When Ho<sub>2</sub>CdGe<sub>2</sub> (space group P4/mbm) is calculated with r2SCAN, the elastic constant C<sub>11</sub> is 126 GPa, the elastic constant C<sub>12</sub> is 58.7 GPa, the elastic constant C<sub>13</sub> is 61.0 GPa, the elastic constant C<sub>33</sub> is 142 GPa, the elastic constant C<sub>44</sub> is 77.6 GPa and the elastic constant C<sub>66</sub> is 62.0 GPa. We ran r2SCAN with spin–orbit coupling on pseudocubic Si<sub>3</sub>P<sub>4</sub> (space group P-43m) (remark: The undoped crystal's own electrons and holes change the coefficient by 10 μV/K or more up to 10¹⁸ per cm³ at 600 K and up to 10¹⁹ at 900 K, and the second set's often at heavier doping and lower temperature too. Those values hang on the gap, and on giving electrons and holes the same relaxation time. r2SCAN usually makes a gap too narrow. HSE06 gives these bands a gap of 1.02 eV) and found that its intrinsic Seebeck coefficient at 300 K with DOS scattering is -280 μV/K, its intrinsic Seebeck coefficient at 600 K with DOS scattering is -346 μV/K and its intrinsic Seebeck coefficient at 900 K with DOS scattering is -277 μV/K.